Computed values

C-type AlP3O9 by r2SCAN => bulk modulus 70 GPa
VTi4Ge3 (space group P-31m, trigonal) by r2SCAN => bulk modulus 145 GPa
CrRb3F6 (space group Fm-3m, cubic) by r2SCAN+U => bulk modulus 40 GPa
V2CaBaO7 (space group Pnma, orthorhombic) by r2SCAN => bulk modulus 55 GPa
Rb5H4Cl (space group Immm, orthorhombic) by SOGGA => bulk modulus 13 GPa
V3O7P (space group R3m, rhombohedral) by r2SCAN+U => bulk modulus 157 GPa
TiPt6In (space group P4/mmm) by r2SCAN => bulk modulus 234 GPa
CoHo5Sb2 (space group Pnma, orthorhombic) by r2SCAN+rVV10 => bulk modulus 67 GPa
CuIn8(PF6)7F6 (space group P1) by r2SCAN => bulk modulus 11 GPa
In2Zn2LaBa (space group P-3m1, trigonal) by HSE06 => bulk modulus 40 GPa
Bi2Ta6O (space group P-4m2, tetragonal) by r2SCAN+rVV10 => bulk modulus 187 GPa
PtTi2ScN (space group I4/mcm, tetragonal) by r2SCAN => bulk modulus 189 GPa
Cu3Y3Sb4 (space group I-43d, cubic) by r2SCAN+rVV10 => bulk modulus 86 GPa
WTaC (space group P3m1, trigonal) by r2SCAN => bulk modulus 300 GPa
IrNi3Tl2Te6 (space group P-3m1, trigonal) by r2SCAN+rVV10 => bulk modulus 48 GPa
ZrCr2S4 (space group C2/m, monoclinic) by r2SCAN => bulk modulus 75 GPa